Simulation summary

With DFT (r2SCAN), we obtain for orthorhombic Cu3VSe2S2 (space group Cmm2) a maximum eigenvalue of the hole effective-mass tensor of 0.84 m₀, an energy separation to the next band at the valence band maximum of 0.02 eV, a smallest energy separation to the next band among states near the valence band maximum of 0.00 eV and an energy separation between the VBM and the opposite-spin valence band edge of 0.00 eV.